Calculated properties

GaO in Pnnm was studied in the learned potential PET-MAD, at its own relaxed structure and not DFT's, where its volume V after geometry optimisation with a machine-learned force field equals 14.66 Å³/atom, its MLFF-predicted E_form after MLFF relaxation equals -1.707 eV/atom and its ΔE_MLIP vs. competing phases (all phases MLIP-relaxed) equals 38 meV per atom.

Ba2NiAs2 in Pnma was studied in the learned potential PET-OMATPES, at its own relaxed structure and not DFT's, where its volume V after geometry optimisation with a machine-learned force field equals 30.32 Å³/atom, its MLFF-predicted E_form after MLFF relaxation equals -0.848 eV/atom and its ΔE_MLIP vs. competing phases (all phases MLIP-relaxed) equals 265 meV per atom.